{"compound": "ZrVGe", "space_group": "I4/mmm", "method": "DFT-r2SCAN", "cell volume V [Å³]": 202.5, "number of atoms in the cell": 12, "volume per atom [Å³]": 16.88}
{"compound": "ScSn2SbS6", "space_group": "P21", "method": "HSE06+D3", "cell volume V [Å³]": 888.0, "number of atoms in the cell": 40}
{"compound": "ScInAlGaO6", "space_group": "R3, rhombohedral", "method": "MACE-MPA-0 (machine-learned potential)", "cell volume V (hexagonal axes, 30 atoms) [Å³]": 328.1, "volume per atom [Å³]": 10.94}
{"compound": "Cs10Ge4Te3", "space_group": "R3m", "method": "r²SCAN+rVV10", "cell volume V (hexagonal axes, Z = 3) [Å³]": 2378}
{"compound": "silver telluride Ag3Te", "space_group": "P63/mmc, hexagonal", "method": "PET-MAD-S 1.6 (machine-learned potential)", "cell volume V [Å³]": 165.2, "number of formula units Z": 2}
{"compound": "ZnHfN", "space_group": "P3", "method": "DFT-r2SCAN", "cell volume V (72 atoms) [Å³]": 942.5}
{"compound": "rubidium chloride RbCl2", "space_group": "I4/mmm, tetragonal", "method": "DFT-r2SCAN", "cell volume V (12 atoms) [Å³]": 423.5, "volume per atom [Å³]": 35.29}
{"compound": "cubic BaZrO3", "method": "DFT-HSE06", "cell volume V (Z = 1) [Å³]": 73.70}
{"compound": "ZrBrCl", "space_group": "P-3m1, trigonal", "method": "HSE06+D3", "cell volume V [Å³]": 131.3, "number of formula units Z": 2}
{"compound": "Ca3Au", "space_group": "Pnma", "method": "DFT-PBE", "cell volume V [Å³]": 522.0, "number of atoms in the cell": 16}
{"compound": "lithium aluminum telluride LiAlTe2", "space_group": "P-3m1, trigonal", "method": "DFT-PBEsol", "cell volume V (Z = 1) [Å³]": 94.20}
{"compound": "scheelite-type PbWO4", "space_group": "I41/a, tetragonal", "method": "r²SCAN+rVV10", "cell volume V [Å³]": 354.7, "number of formula units Z": 4, "volume per atom [Å³]": 14.78}